At the DFT (r2SCAN) level, ytterbium trialuminide (YbAl3) (space group P63/mmc) shows a weighted surface energy γ̄ (Wulff shape) of 1.25 J/m², a Wulff area ratio A_{hkl}/A_total for the dominant form of 45 %, an equilibrium crystal shape (ECS) flatness of 1, an elongation ratio of the Wulff shape of 1.13, a sphericity Ψ of the equilibrium particle shape of 0.95 and an E_f of a 5 nm nanoparticle of -0.193 eV/atom.
At the r²SCAN+rVV10 level, Ba4Ti2O7(O2) (space group Pmma) shows a weighted surface energy γ̄ (Wulff shape) of 0.78 J/m², a Wulff area ratio A_{hkl}/A_total for the dominant form of 51 %, an equilibrium crystal shape (ECS) flatness of 1.93, an elongation ratio of the Wulff shape of 1.2, a sphericity Ψ of the equilibrium particle shape of 0.81 and an E_f of a 5 nm nanoparticle of -3.024 eV/atom.